Calculated properties

Compound  Space group  Functional  Result
trigonal W2MoTe2Se2S2  P3m1  r2SCAN+rVV10  mean Bader basin volume (W) 14.7 Å³; mean Bader basin volume (Mo) 13.9 Å³; mean Bader basin volume (Te) 28.8 Å³; mean Bader basin volume (Se) 25.8 Å³; mean Bader basin volume (S) 22.4 Å³
tetragonal LaCuPF  P4/nmm  DFT (r2SCAN)  mean Bader basin volume (La) 19.2 Å³; mean Bader basin volume (Cu) 12.3 Å³; mean Bader basin volume (P) 22.0 Å³; mean Bader basin volume (F) 12.5 Å³